Calculated properties

According to PBEsol+DMFT at 600 K with a fixed double counting, Nb2Fe (I4/mmm) (double counting: fixed, bands: pbesol, kelvin: 600) has a proportion of states on the magnetic ions at the poorer edge of the DMFT band gap, defined as 0 if the gap is absent or set by a broad band of 0.00 %.
According to r²SCAN, Fe5Mn2Pt (P4mm) (remark: doubtful: the cell isn't fully relaxed) has a net magnetic moment μ of 2.6 μB/atom.
At the r²SCAN level, Ba3O9Y4 (P6322) shows a rigidity modulus of 46 GPa and a Young's modulus (Y) of 121 GPa.
According to r2SCAN with HSE06 band edges, S_Zn in ordered ZnSe0.2S0.8 (I-4m2) (crystallographic site 4e at (0, 0, 0.2), synthesis conditions most favoring the defect) has a formation energy (EF = Eg/2) of 2.53 eV.
At the HSE06+SOC level, p-type carriers in BiS3Sb3Te3 (Cm) shows a Seebeck coefficient at 900 K and a carrier concentration of 1e+18 cm⁻³ of 26 μV K⁻¹, a Seebeck coefficient at 900 K and a carrier concentration of 1e+19 cm⁻³ of 244 μV K⁻¹, a Seebeck coefficient at 900 K and a carrier concentration of 1e+20 cm⁻³ of 174 μV K⁻¹ and a Seebeck coefficient at 900 K and a carrier concentration of 1e+21 cm⁻³ of 80 μV K⁻¹.
According to r²SCAN, the Pd 3d core level of Sr4PdO6 (R-3c) (reference: palladium, in space group 225) has a core-electron binding energy (CEBE) measured from the VB top of 338.18 eV, a XPS binding energy shift of 3.10 eV, an initial-state contribution to the binding energy shift of 1.57 eV and a final-state part of the XPS binding energy shift of 1.54 eV.
According to r2SCAN+rVV10 with HSE06 band edges, P63/mmc Mg(0001) on Fm-3m CaS(100) (remark: this method failed a lab check: a barrier's change between two metals on one substrate) has a barrier height ΦBn of 0.786 eV and a barrier height ΦBp of 2.61 eV.
When TiS2 (C6 (CdI2 type), P-3m1) is measured, the optical gap is 0.7 eV (298 K, near-stoichiometric, slightly Ti-rich). At the HSE06 level, titanium disulphide (TiS2) (Pca21) shows a calculated E_gap of 1.1 eV.
At the r2SCAN+rVV10 level, a-Ta–Si–Ti–O (15.7 at.% Ta, 8 at.% Si, 7.1 at.% Ti and 69.3 at.% O) (remark: a learned potential made the glass) shows a Cahill-Pohl minimum thermal conductivity at 300 K of 0.84 W m⁻¹ K⁻¹, a Cahill-Pohl minimum thermal conductivity at high temperature of 0.91 W m⁻¹ K⁻¹, a longitudinal wave velocity of 4.41 km s⁻¹ and a vT of 2.45 km s⁻¹.
According to PBEsol, AuIn2Pd (Immm) has an a-axis lattice constant of 4.686 angstrom, a unit-cell edge length b of 4.695 angstrom, a lattice parameter c of 6.652 angstrom, a mass per unit volume of 12.10 g cm⁻³, a mean nearest-neighbour distance of 2.873 angstrom and an average distance from Au to its 8 nearest neighbors of 2.875 angstrom.
According to r²SCAN, Ba3PdSr2 (Immm) has an E_form of -0.2 eV atom⁻¹.
At the r2SCAN with HSE06 band edges level, V_S in BaCu6Ge2S8 (Pbcm) (4d site at (0.42, 0.77, 0.25), at the chemical potential limit giving the lowest defect formation energy) (remark: further charges may be stable) shows a formation energy at the VBM for charge state 0 of 0.89 eV, a formation energy at the VBM for charge state -1 of 2.86 eV and a formation energy at the VBM for charge state -2 of 4.56 eV.
According to r2SCAN with HSE06 band edges, H_i in Dy2S4Zn (Pnma) (at the chemical potential limit most favorable to the defect) (remark: further charges may be stable) has a formation energy (EF = Eg/2) of 1.40 eV.
According to r2SCAN+rVV10, Pd3Te4V (R3m) has an unscreened Drude plasma frequency ħω_p of 2.57 eV, a minimum unscreened plasma energy over polarizations of 2.10 eV, a lowest plasmon energy ħω_pl of 16.19 eV, a solar absorptivity of the opaque material of 55 %, a visible transmittance T_vis at a film thickness of 10 nm of 36 % and a width of the energy range where the principal components of Re ε differ in sign of 0.00 eV.
According to r²SCAN, PaRuAsH (P4/nmm) has an Im ε_inter at ħω = 3 eV of 20 and an Im ε_inter at ħω = 5 eV of 11.
According to r2SCAN+rVV10, amorphous In54Sn25Zn21 oxide (remark: a learned potential made the glass) has a harmonic lattice specific heat CV at 500 K of 0.440 J/g·K and a harmonic lattice specific heat CV at 600 K of 0.452 J/g·K.
According to r²SCAN, Al3C3Hf2Nb4 (C2/c) has a V/N of 15 Å³ per atom.
At the HSE06 level, MgSe4Sn2Sr (Cmmm) ((100)-plane biaxial strain: +3%) shows a calculated E_gap of 0.0 eV.
According to r2SCAN with HSE06 band edges, Se_i in AgScSe2 (P-3m1) (at the chemical potential limit most favorable to the defect) has a formation energy at the VBM for charge state +2 of 2.61 eV, a formation energy at the VBM for charge state +1 of 2.15 eV, a formation energy at the VBM for charge state 0 of 2.26 eV, a formation energy at the VBM for charge state -1 of 4.05 eV and a formation energy at the VBM for charge state -2 of 4.64 eV.
According to r²SCAN, In3LaZn (I4mm) has a ρλ figure of merit along the worst transport axis of 62.9 ×10⁻¹⁶ Ω m².
According to r²SCAN, GaNi5Sc6 (Cmmm) has a L* of 65, a CIELAB red-green coordinate a* of 2, a CIELAB yellow-blue coordinate b* of -7 and a C*ab of 7.
At the r²SCAN level, Ga3La2Pd4Zn (P-4m2) shows a L* of 80, a CIELAB red-green coordinate a* of -2, a CIELAB yellow-blue coordinate b* of 13 and a C*ab of 14.
According to r2SCAN+rVV10, a neutral O vacancy in SrTeO4 (P21/c) has a net magnetic moment of the vacancy supercell relative to the pristine supercell of 0.00 μ_B.
According to r²SCAN, B3CNiSm (I-42m) has an E_form of -0.5 eV atom⁻¹.
At the TM level, Pt4RhSc5 (P4/mmm) shows a mean density of states in a window of roughly ±0.2 eV centred on EF of 0.553 states/eV per atom.
According to r2SCAN+rVV10, O8Pb2Ti3 (C2/m) has a Bader volume averaged over Pb sites of 23.1 Å^3, a Bader volume averaged over Ti sites of 6.9 Å^3 and a Bader volume averaged over O sites of 13.8 Å^3.
According to r2SCAN+rVV10, the Zr(0001)/Zr3Ge(110) interface has an interfacial work of separation of 3.53 J/m², a smallest cross-interface atomic separation of 2.93 angstrom and a work function of Zr minus that of Zr3Ge of 0.653 eV.
According to rVV10, ZrTiSe2Te2 (P3m1) has a V/N of 27 Å³ per atom.
At the r²SCAN level, Ca4TaN4 (P-1) shows an electron count per formula unit in the interstitial region of 0.30.
At the r2SCAN+rVV10 level, Co2Mo4NiPt (Pmm2) shows a calculated E_gap of 0.0 eV.
At the r2SCAN and r2SCAN+rVV10 level, SrAg2SnSe2S2 (C2) (remark: signs depend on the cell's orientation) shows a linear electrooptic coefficient r43 (electronic only) of 0.91 pm/V, a linear electrooptic coefficient r32 (electronic only) of 1.04 pm/V, a linear electrooptic coefficient r12 (electronic only) of -0.83 pm/V, a linear electrooptic coefficient r61 (electronic only) of -0.68 pm/V, a linear electrooptic coefficient r22 (electronic only) of 0.63 pm/V and a linear electrooptic coefficient r41 (electronic only) of -0.12 pm/V.
At the HSE06@PBE level, Ag6AsPS6 (R3) shows a calculated smallest direct gap of 2.433 eV.